Formula; Symmetry; System; Theory; Remark; Result
orthorhombic ZrTaV₄; Pmma; 2/2 superlattice; PET-MAD-S 1.6 (machine-learned potential); -; B0 137 GPa
tetragonal Ti₄NbC₄; I4/m; -; DFT (r2SCAN); -; "vibrational contribution to the free energy at 50 K 77 meV per atom; vibrational contribution to the free energy at 100 K 76 meV per atom; vibrational contribution to the free energy at 200 K 70 meV per atom; vibrational contribution to the free energy at 298 K 58 meV per atom; vibrational contribution to the free energy at 600 K -12 meV per atom; vibrational contribution to the free energy at 1000 K -161 meV per atom"
Hf2Zr2O; P4/mmm; -; DFT (r2SCAN); -; "stiffness matrix element C11 216 GPa; stiffness matrix element C12 89.1 GPa; stiffness matrix element C13 104 GPa; stiffness matrix element C33 213 GPa; stiffness matrix element C44 94.8 GPa; stiffness matrix element C66 94.4 GPa"
Rb2SiTe2Se; C2/m; -; r2SCAN+rVV10 shifted to the HSE06 gap; -; "RI at 589 nm (along b) 2.09; n(589 nm) at 62° from c 2.30; refractive index at 589 nm in a direction 26° from the a axis 2.40"
cubic Ag₃SbO₄; P4̄3n; +1% [110] uniaxial strain; DFT (PBEsol); -; lowest Γ-point phonon frequency excluding acoustic modes (imaginary reported as negative) -33.90 cm⁻¹
cubic ScCo₂Ge; Fm3̄m; -; DFT (r2SCAN); -; "density 7.43 g/cm3; E_coh 4.75 eV atom⁻¹; density of states at the Fermi level 0.23 per eV per atom"
trigonal MgZnO₂; P3m1; missing Zn atom (v_Zn); r2SCAN with HSE06 band edges; further charges may be stable; emission linewidth at 300 K for electron capture by the -1 charge state 0.52 eV
rhombohedral SrMgPH; R3̄m; -; r2SCAN shifted to the HSE06 gap; -; "calculated offset of the absorption onset above the band gap 0.76 eV; lowest photon energy with direct absorption coefficient α_dir ≥ 10 μm⁻¹ 3.15 eV; α_dir(589 nm) 0.00 per μm; ideal solar cell efficiency for a 0.5 μm thick absorber with direct absorption only 3.2 %"